Computed values

| compound | symmetry | method | result |
|---|---|---|---|
| intermetallic Ba2SnBi2 | Immm | r2SCAN+rVV10 | shear modulus 18.9 GPa; elastic modulus 48.3 GPa; ν 0.28; volumetric mass density 7.16 g/cm^3; bulk modulus (K) 36.3 GPa; universal anisotropic index 0.96 |
| NaSi2As3 | Cc | r²SCAN | shear modulus 19 GPa; elastic modulus 51 GPa |
| Mn3Sb (manganese antimonide) | P6_3/mmc | r²SCAN | shear modulus 36 GPa; elastic modulus 91 GPa |
| LiLa2I3 (lithium lanthanum iodide) | I4/mmm | r2SCAN+rVV10 | shear modulus 15 GPa; elastic modulus 39 GPa |
| NbMnFeGa | F-43m | r²SCAN | shear modulus 54.4 GPa; elastic modulus 145 GPa; ν 0.33; volumetric mass density 7.91 g/cm^3; bulk modulus (K) 145 GPa; universal anisotropic index 4.1 |
| Heusler Fe2MnSi | - | r²SCAN | shear modulus 138 GPa; elastic modulus 344 GPa |
| BaCaCu2Si2 | P-3m1 | r²SCAN | shear modulus 29.6 GPa; elastic modulus 76.5 GPa; ν 0.29; volumetric mass density 4.44 g/cm^3; bulk modulus (K) 60.2 GPa; universal anisotropic index 0.20 |
| intermetallic Fe2Ni3Rh | Cmmm | r²SCAN | shear modulus 89.3 GPa; elastic modulus 234 GPa; ν 0.31; volumetric mass density 9.26 g/cm^3; bulk modulus (K) 205 GPa; universal anisotropic index 1.0 |
| BaCdGe | P63/mmc | r²SCAN | shear modulus 28.7 GPa; elastic modulus 69.5 GPa; ν 0.21; volumetric mass density 5.83 g/cm^3; bulk modulus (K) 38.6 GPa; universal anisotropic index 0.36 |
| LaYZn2Ga2 | P-3m1 | r²SCAN | shear modulus 53.9 GPa; elastic modulus 130 GPa; ν 0.21; volumetric mass density 6.36 g/cm^3; bulk modulus (K) 71.8 GPa; universal anisotropic index 0.42 |
| intermetallic MoCr4 | I4/m | r²SCAN | shear modulus 113 GPa; elastic modulus 261 GPa; ν 0.15; volumetric mass density 7.49 g/cm^3; bulk modulus (K) 124 GPa; universal anisotropic index 0.25 |
| NiRuS4 (nickel ruthenium sulfide) | P2_1/c | r²SCAN | shear modulus 96.0 GPa; elastic modulus 231 GPa; ν 0.20; volumetric mass density 5.27 g/cm^3; bulk modulus (K) 130 GPa; universal anisotropic index 0.31 |
| intermetallic Rh5ZnIn4 | P4/mmm | r²SCAN | shear modulus 72.7 GPa; elastic modulus 192 GPa; ν 0.32; volumetric mass density 10.9 g/cm^3; bulk modulus (K) 177 GPa; universal anisotropic index 0.36 |
| BaAg2BiSb (barium silver bismuth antimonide) | P4/nmm | r2SCAN+rVV10 | shear modulus 22.0 GPa; elastic modulus 58.3 GPa; ν 0.33; volumetric mass density 8.19 g/cm^3; bulk modulus (K) 56.0 GPa; universal anisotropic index 0.12 |
| C8H16Cl2CuHg2N8 | P-1 | r2SCAN+rVV10 | shear modulus 5.3 GPa; elastic modulus 14.1 GPa; ν 0.34; volumetric mass density 2.93 g/cm^3; bulk modulus (K) 12.4 GPa; universal anisotropic index 2.0 |
| Pt5InSb | P4/mmm | r²SCAN | shear modulus 63.5 GPa; elastic modulus 172 GPa; ν 0.35; volumetric mass density 16.4 g/cm^3; bulk modulus (K) 195 GPa; universal anisotropic index 0.45 |
| K3GdBr3Cl3 | R3 | r2SCAN+rVV10 | shear modulus 5.3 GPa; elastic modulus 14.4 GPa; ν 0.35; volumetric mass density 2.99 g/cm^3; bulk modulus (K) 14.9 GPa; universal anisotropic index 0.96 |
| Ti2MnCo5B2 (titanium manganese cobalt boride) | P4/mbm | r²SCAN | shear modulus 137 GPa; elastic modulus 338 GPa; ν 0.23; volumetric mass density 7.39 g/cm^3; bulk modulus (K) 210 GPa; universal anisotropic index 0.37 |
| Ba2Pd6ZnGe (barium palladium zinc germanide) | C2/m | r²SCAN | shear modulus 27.9 GPa; elastic modulus 74.7 GPa; ν 0.34; volumetric mass density 8.04 g/cm^3; bulk modulus (K) 75.4 GPa; universal anisotropic index 0.43 |
| intermetallic Y4AuAl3 | P4/mmm | r²SCAN | shear modulus 34.8 GPa; elastic modulus 89.7 GPa; ν 0.29; volumetric mass density 5.61 g/cm^3; bulk modulus (K) 71.3 GPa; universal anisotropic index 1.9 |
| Y2NiPt3Si4 (yttrium nickel platinum silicide) | P-4m2 | r²SCAN | shear modulus 55.3 GPa; elastic modulus 149 GPa; ν 0.35; volumetric mass density 9.31 g/cm^3; bulk modulus (K) 162 GPa; universal anisotropic index 0.58 |
| MgNiSi2O6 | C2/c | r2SCAN+U | shear modulus 83 GPa; elastic modulus 206 GPa |
| intermetallic NbV4Sn | F-43m | r²SCAN | shear modulus 46.3 GPa; elastic modulus 127 GPa; ν 0.38; volumetric mass density 7.53 g/cm^3; bulk modulus (K) 170 GPa; universal anisotropic index 0.32 |
| intermetallic TmMn2 | P6_3/mmc | r²SCAN | shear modulus 45.9 GPa; elastic modulus 109 GPa; ν 0.19; volumetric mass density 8.03 g/cm^3; bulk modulus (K) 58.3 GPa; universal anisotropic index 0.07 |